{"formula": "CuAu-ordered GaAs0.5P0.5", "sg": "P-4m2", "xc": "PET-OMat-S (machine-learned potential)", "unit cell volume [Å³]": 89.15, "number of atoms in the cell": 4, "volume per atom [Å³]": 22.29}
{"formula": "LiSiNO", "sg": "Pmmn", "xc": "SCAN+rVV10", "unit cell volume [Å³]": 59.40, "number of formula units Z": 2}
{"formula": "Cd2HgZn3Se6", "sg": "P3m1", "xc": "optB86b-vdW", "cell volume V [Å³]": 312.8, "number of atoms in the cell": 12, "volume per atom [Å³]": 26.07}
{"formula": "SrY2S3", "sg": "P-3m1", "xc": "DFT-r2SCAN", "unit-cell volume [Å³]": 137.4, "number of atoms in the cell": 6}